Calculated properties

| crystal | case | expt. | theory | shear modulus (Hill average) [GPa] | Young's modulus (Hill average) [GPa] | energy relative to the unstrained cell [meV/atom] | uniaxial stress, positive in tension [GPa] | Poisson's ratio (Hill average) |
|---|---|---|---|---|---|---|---|---|
| antifluorite diberyllium carbide | under uniaxial strain of +1.6% in the [111] direction | unstrained Be2C (Fm-3m): Young's modulus 310 GPa (fibre, tensile modulus), Poisson's ratio 0.1 | PBEsol | 231.2 | 499.5 | 2.063 | 7.087 | 0.080 |